{"compound": "amorphous Ge33As9Te58", "method": "r²SCAN+rVV10", "remark": "a learned potential made the glass", "vibrational contribution to the entropy at 300 K [k_B per atom]": 5.52, "zero-point energy [meV per atom]": 21.1}
{"compound": "a-W–Cu–P (56 at.% W, 39 at.% Cu and 5 at.% P)", "method": "r2SCAN meta-GGA", "remark": "a learned potential made the glass; some cells are partly ordered", "vibrational contribution to the entropy at 300 K [k_B per atom]": 4.31, "zero-point energy [meV per atom]": 29.1}
{"compound": "melt-quenched amorphous SiYKCaOx (Si:Y:K:Ca = 52:29:13:6)", "method": "r²SCAN+rVV10", "remark": "a learned potential made the glass", "vibrational contribution to the entropy at 300 K [k_B per atom]": 2.19, "zero-point energy [meV per atom]": 84.1}
{"compound": "melt-quenched amorphous In-Ga-Zn-O (cation ratio In:Ga:Zn = 71:16:13)", "method": "r²SCAN+rVV10", "remark": "a learned potential made the glass", "vibrational contribution to the entropy at 300 K [k_B per atom]": 2.65, "zero-point energy [meV per atom]": 61.1}
{"compound": "melt-quenched amorphous Fe–Ge–B–C (56 at.% Fe, 11 at.% Ge, 27 at.% B and 6 at.% C)", "method": "r2SCAN meta-GGA", "remark": "a learned potential made the glass", "vibrational contribution to the entropy at 300 K [k_B per atom]": 2.84, "zero-point energy [meV per atom]": 55.6}
{"compound": "amorphous Si50H40N10 at 1.798 g/cm³", "method": "r²SCAN+rVV10", "remark": "a learned potential made the glass; the alloy has partly unmixed", "vibrational contribution to the entropy at 300 K [k_B per atom]": 1.72, "zero-point energy [meV per atom]": 133}
{"compound": "melt-quenched amorphous SiBZnOx (Si:B:Zn = 54:36:10)", "method": "r²SCAN+rVV10", "remark": "a learned potential made the glass; the cells have voids", "vibrational contribution to the entropy at 300 K [k_B per atom]": 1.76, "zero-point energy [meV per atom]": 110}
{"compound": "amorphous Sb21Si15Te64", "method": "r²SCAN+rVV10", "remark": "a learned potential made the glass", "vibrational contribution to the entropy at 300 K [k_B per atom]": 5.58, "zero-point energy [meV per atom]": 23.1}
{"compound": "amorphous Ta68Al16Zr16 oxide", "method": "r²SCAN+rVV10", "remark": "a learned potential made the glass", "vibrational contribution to the entropy at 300 K [k_B per atom]": 2.29, "zero-point energy [meV per atom]": 74.2}
{"compound": "melt-quenched amorphous As–Te–Se (15 at.% As, 34 at.% Te and 51 at.% Se)", "method": "r²SCAN+rVV10", "remark": "a learned potential made the glass", "vibrational contribution to the entropy at 300 K [k_B per atom]": 5.56, "zero-point energy [meV per atom]": 21.8}
{"compound": "melt-quenched amorphous Zn-In-Sn-O (cation ratio Zn:In:Sn = 58:23:19)", "method": "r²SCAN+rVV10", "remark": "a learned potential made the glass", "vibrational contribution to the entropy at 300 K [k_B per atom]": 2.71, "zero-point energy [meV per atom]": 60.4}
{"compound": "melt-quenched amorphous Ge–Sb–Te–Se (5 at.% Ge, 17 at.% Sb, 32 at.% Te and 46 at.% Se)", "method": "r²SCAN+rVV10", "remark": "a learned potential made the glass", "vibrational contribution to the entropy at 300 K [k_B per atom]": 5.62, "zero-point energy [meV per atom]": 21.0}
{"compound": "melt-quenched amorphous ZrHfYTiOx (Zr:Hf:Y:Ti = 33:27:21:19)", "method": "r²SCAN+rVV10", "remark": "a learned potential made the glass", "vibrational contribution to the entropy at 300 K [k_B per atom]": 2.32, "zero-point energy [meV per atom]": 68.0}
{"compound": "amorphous Hf67Al18La15 oxide", "method": "r²SCAN+rVV10", "remark": "a learned potential made the glass", "vibrational contribution to the entropy at 300 K [k_B per atom]": 2.43, "zero-point energy [meV per atom]": 68.6}
{"compound": "melt-quenched amorphous gallium tin oxide (Sn/(Ga+Sn) = 0.11)", "method": "r²SCAN+rVV10", "remark": "a learned potential made the glass", "vibrational contribution to the entropy at 300 K [k_B per atom]": 2.29, "zero-point energy [meV per atom]": 71.3}
{"compound": "amorphous Hf51Ti39Zr10 oxide", "method": "r²SCAN+rVV10", "remark": "a learned potential made the glass", "vibrational contribution to the entropy at 300 K [k_B per atom]": 2.29, "zero-point energy [meV per atom]": 70.8}